Computed values

We ran DFT (r2SCAN) on CeOs2 (Fd-3m) and found that its shear modulus is 24.1 GPa, its Young's modulus is 69.8 GPa, its Poisson ratio is 0.45, its density is 15.8 g/cm³, its hydrostatic bulk modulus is 220 GPa and its universal anisotropy index is 0.05.
When HfTi$_{2}$NiRh$_{2}$Al$_{3}$ (Amm2) is calculated with DFT (r2SCAN), the shear modulus is 80.1 GPa, the Young's modulus is 207 GPa, the Poisson ratio is 0.29, the density is 7.51 g/cm³, the hydrostatic bulk modulus is 165 GPa and the universal anisotropy index is 0.15.
When NbCr (Pm-3m) is calculated with DFT (r2SCAN), the shear modulus is 56.5 GPa, the Young's modulus is 153 GPa, the Poisson ratio is 0.36, the density is 8.03 g/cm³, the hydrostatic bulk modulus is 179 GPa and the universal anisotropy index is 1.4.
Experimentally, RhTe2 (P-3m1) has a density of 8.26 g/cm³ (X-ray density). We ran r2SCAN+rVV10 on CdI2-type rhodium ditelluride and found that its shear modulus is 21.2 GPa, its Young's modulus is 56.7 GPa, its Poisson ratio is 0.34, its density is 8.26 g/cm³, its hydrostatic bulk modulus is 55.0 GPa and its universal anisotropy index is 1.6.
When ScSe (scandium monoselenide) (P6$_{3}$/mmc) is calculated with DFT (r2SCAN), the shear modulus is 49.1 GPa, the Young's modulus is 124 GPa, the Poisson ratio is 0.27, the density is 5.05 g/cm³, the hydrostatic bulk modulus is 89.2 GPa and the universal anisotropy index is 0.69.
When CaMg$_{3}$Si$_{4}$O$_{12}$ (C2) is calculated with DFT (r2SCAN), the shear modulus is 66 GPa and the Young's modulus is 163 GPa.
When TiPd6Bi (P4/mmm) is calculated with DFT (r2SCAN), the shear modulus is 56.1 GPa, the Young's modulus is 151 GPa, the Poisson ratio is 0.34, the density is 11.6 g/cm³, the hydrostatic bulk modulus is 160 GPa and the universal anisotropy index is 0.23.
We ran r2SCAN+rVV10 on C$_{6}$H$_{13}$O$_{3}$P (P2$_{1}$/m) and found that its shear modulus is 6.4 GPa, its Young's modulus is 16.7 GPa, its Poisson ratio is 0.30, its density is 1.45 g/cm³, its hydrostatic bulk modulus is 13.4 GPa and its universal anisotropy index is 1.7.
When Sc$_{2}$Zr$_{2}$Ag (I4/mmm) is calculated with DFT (r2SCAN), the shear modulus is 29.9 GPa, the Young's modulus is 79.8 GPa, the Poisson ratio is 0.34, the density is 5.71 g/cm³, the hydrostatic bulk modulus is 80.7 GPa and the universal anisotropy index is 2.0.
In experiments on NiPdGe (P4/nmm), the density is 9.74 g/cm³ (PbFCl type, X-ray density, X-ray diffraction). We ran DFT (r2SCAN) on NiPdGe (P4/nmm) and found that its shear modulus is 57.6 GPa, its Young's modulus is 156 GPa, its Poisson ratio is 0.35, its density is 9.75 g/cm³, its hydrostatic bulk modulus is 176 GPa and its universal anisotropy index is 0.62.
We ran DFT (r2SCAN) on Ti$_{3}$NbS$_{6}$ (R-3) and found that its shear modulus is 54.1 GPa, its Young's modulus is 133 GPa, its Poisson ratio is 0.22, its density is 3.93 g/cm³, its hydrostatic bulk modulus is 79.1 GPa and its universal anisotropy index is 0.70.
We ran DFT (r2SCAN) on TiAsSe (Immm) and found that its shear modulus is 73.5 GPa, its Young's modulus is 178 GPa, its Poisson ratio is 0.21, its density is 6.19 g/cm³, its hydrostatic bulk modulus is 102 GPa and its universal anisotropy index is 0.47.
We ran DFT (r2SCAN) on MgMn2Pd5 (I4/mmm) and found that its shear modulus is 52.7 GPa, its Young's modulus is 140 GPa, its Poisson ratio is 0.33, its density is 9.21 g/cm³, its hydrostatic bulk modulus is 140 GPa and its universal anisotropy index is 1.7.
We ran r2SCAN+rVV10 on NiCo$_{3}$Te$_{8}$ (R-3m) and found that its shear modulus is 14.4 GPa, its Young's modulus is 39.0 GPa, its Poisson ratio is 0.36, its density is 7.37 g/cm³, its hydrostatic bulk modulus is 42.3 GPa and its universal anisotropy index is 7.9.
We ran DFT (r2SCAN) on LaAu$_{4}$Al$_{8}$Si (P4mm) and found that its shear modulus is 52.3 GPa, its Young's modulus is 136 GPa, its Poisson ratio is 0.30, its density is 7.41 g/cm³, its hydrostatic bulk modulus is 112 GPa and its universal anisotropy index is 0.21.
We ran r2SCAN+rVV10 on Rb$_{2}$AgVSe$_{4}$ (Fddd) and found that its shear modulus is 8 GPa and its Young's modulus is 22 GPa.